Computed values

orthorhombic Sc₃RuC₄ (Immm)
functional: r2SCAN
volume of the conventional unit cell: 184.1 Å³
number of formula units Z: 2

trigonal CdZnO₂ (P3m1)
functional: r2SCAN
volume of the conventional unit cell: 55.64 Å³
number of atoms in the cell: 4
volume per atom: 13.91 Å³